First-principles data

When RbGaSbH [P3m1] is calculated with SevenNet-l3i5+D3(BJ) (machine-learned potential), the unit cell volume (4 atoms) is 103.5 Å³.